Calculations on tetragonal HgPbSe$_{2}$ (space group P-4m2) with RPA@r2SCAN yield an energy relative to the composition-weighted average of HgSe and PbSe in their F-43m forms of 43.33 meV/atom.